Calculated properties

At the r2SCAN+U+rVV10 level, orthorhombic Ba4ZnScOsMoO12 in #59 shows an E(lowest collinear) − E(spin spiral) of 2.0 meV per magnetic atom, a spin rotation per unit length along the spiral propagation direction of 161 ° per nm, a spin-spiral wavelength λ of 22 Å and a deviation from collinearity of the nearest mutually rotated spins in the spin spiral of 88 degrees.